Simulation summary

With RPBE, we obtain for chalcopyrite CuAlS2 in I-42d a conventional cell volume (16 atoms) of 310.1 Å³. Calculations on Fe1 Ga5 Ge1 La1 in No. 99 with DFT (r2SCAN) yield a cell volume of 149.4 Å³, a number of atoms in the cell of 8 and a volume per atom of 18.67 Å³. Calculations on CaY2Te4 in P2/m with vdW-DF-cx yield a unit cell volume of 234.1 Å³ and a number of atoms in the cell of 7. With DFT-PBEsol, we obtain for Ag1 Cl2 Cs2 F4 Tl1 in No. 139 a cell volume V of 459.2 Å³ and a number of formula units Z of 2. Calculations on ε-hafnium(II) hydride with DFT (r2SCAN) yield a volume of the unit cell of 51.72 Å³ and a number of atoms in the cell of 6. With MEAM (force field), we obtain for Al4 Mg1 in No. 12 a cell volume V (10 atoms) of 177.8 Å³. With DFT-PBEsol, we obtain for NbAu3 in Pmmn a volume of the unit cell of 135.7 Å³ and a number of formula units Z of 2. Calculations on TiSiO4 in F-43m with SevenNet-l3i5 (machine-learned potential) yield a unit cell volume of 503.8 Å³ and a number of formula units Z of 4.